[HSE06] Ruddlesden–Popper TiSmNaO4 [P4/nmm]: high-frequency dielectric constant ε∞ = 3.89, refr. index = 1.97, optical birefringence = 0.062, normal-incidence reflectance below the band gap = 0.107, electronic polarizability = 10.4 Å³ per formula unit
[HSE06] BaLa2In2S7 [Pbam]: high-frequency dielectric constant ε∞ = 6.06, refr. index = 2.46, optical birefringence = 0.028, normal-incidence reflectance below the band gap = 0.178, electronic polarizability = 44.8 Å³ per formula unit
[r2SCAN and HSE06] RuSr4O6 [R-3c]: high-frequency dielectric constant ε∞ = 4.12, ionic permittivity = 11.4, refr. index = 2.03, optical birefringence = 0.058, normal-incidence reflectance below the band gap = 0.116, electronic polarizability = 19.8 Å³ per formula unit
[r²SCAN] MoY2SiO8 [I-4]: high-frequency dielectric constant ε∞ = 4.30, ionic permittivity = 11.2, refr. index = 2.07, optical birefringence = 0.086, normal-incidence reflectance below the band gap = 0.122, electronic polarizability = 17.4 Å³ per formula unit